Computed values

At the Boltzmann equation in PET-MAD, on a structure that the potential relaxed and DFT didn't level, ruthenium diphosphide (RuP$_{2}$) (Pnnm) (temperature: 300, grain: 50) shows a wave-like tunneling fraction of κ$_{L}$ at 300 K from the Boltzmann transport equation with a machine learning potential of 0.0 %, a τ$_{4ph}$⁻¹/τ$_{tot}$⁻¹ for heat-carrying phonons at T = 300 K (machine-learned potential, Boltzmann equation) of 5 %, a κ-weighted median phonon MFP (MLIP, BTE, 300 K) of 51.5 nm and a mean LTC in 50 nm grains at 300 K from Boltzmann transport calculations using a machine-learned force field of 10.84 W/m-K.
According to rev-vdW-DF2, rhombohedral bismuth telluride (R$\bar{3}$m) has a mass per unit volume of 7.56 g/cc and a decomposition energy (negative if stable) of -46 meV atom⁻¹. Experiment gives it a density of 7.73 g/cm³ (tetradymite).
According to r2SCAN+rVV10, Ba2 O6 Pa1 Sc1 (Fm$\bar{3}$m) has a V/N of 15.5 Å3/atom.
According to PBE, BaCuP (P63/mmc) has a ΔH$_{f}$ of -0.78 eV/atom.
At the PBEsol+DMFT at 600 K with a fixed double counting, paramagnetic level, Sc1 Se4 Ti2 (C2/m) (double counting: fixed, kelvin: 600) shows an E$_{g}$ (DMFT, paramagnetic) of 0.0 eV, a DMFT mass renormalization of 1.7, a coefficient of the T-linear electronic heat capacity per formula unit in DMFT of 28.0 mJ/(mol K²), a largest long-lived local moment along one axis in paramagnetic DMFT of 0.6 μB and a maximum instantaneous local moment along a single axis (DMFT) of 1.66 μB.
According to r2SCAN+U, Cr1 Ge1 Mn1 O6 (Pm) has a mass per unit volume of 5.43 g/cc, a decomposition energy (negative if stable) of 7 meV atom⁻¹ and a N(E$_{F}$) of 0.08 per eV per atom.
At the r2SCAN+rVV10 level, mercuric oxide (HgO) (Pccn) shows a mass per unit volume of 10.86 g/cc and a cohesive energy E$_{c}$ of 2.22 eV/atom. Experiment gives HgO (montroydite, orthorhombic, Pnma) a density of 11.14 g/cm³. Experiment gives HgO (rhombic, Pnma) a cohesive energy of 2.0619 eV per atom (0 K).
According to PBEsol, Al1 B1 P2 (R3m) (+0.8% [0001] uniaxial strain) has an incompressibility of 106 GPa.
At the r2SCAN level, Ag2 Cl2 O4 Sr3 (I4/mmm) shows a ΔH$_{f}$ of -2.01 eV/atom.
According to PBE, Gd3 Ni2 (Cmcm) has a ΔH$_{f}$ of -0.25 eV/atom.
According to r2SCAN, Ge2 K1 Te2 Zr2 (I4/mmm) has a mass per unit volume of 5.95 g/cc, a decomposition energy (negative if stable) of 28 meV atom⁻¹, a cohesive energy E$_{c}$ of 4.45 eV/atom and a N(E$_{F}$) of 0.32 per eV per atom.
According to MEAM (force field), alpha-zirconium (-1.2% [11$\bar{2}$0] uniaxial strain) has an elastic strain energy of 1.174 meV atom⁻¹ and a longitudinal stress in uniaxial tension (+) or compression (−) of -1.370 GPa.
At the PBEsol level, Ho5Tl3 (P63/mcm) shows a V/N of 27.4 Å3/atom.
At the r2SCAN+rVV10 level, Ba1 Na1 Po3 (Cmcm) shows a mass per unit volume of 6.42 g/cc, a decomposition energy (negative if stable) of 92 meV atom⁻¹, a cohesive energy E$_{c}$ of 3.10 eV/atom and a N(E$_{F}$) of 0.32 per eV per atom.
According to r2SCAN, Li1 S2 W1 (P$\bar{1}$) has a shear modulus of elasticity of 57.8 GPa and an E of 143 GPa.
At the PBEsol level, wurtzite zinc sulfide (-0.5% [0001] uniaxial strain) shows a lowest optical phonon frequency at Γ (imaginary shown as negative) of 67.76 cm⁻¹.